| Crystal | Symmetry | Theory | Principal EFG component V$_{zz}$ at the Ag site [×10²¹ V/m²] | EFG asymmetry parameter η at the Ag site |
|---|---|---|---|---|
| tetragonal Pd$_{5}$AgAu$_{4}$ | No. 123 | r²SCAN | -1.46 | 0.00 |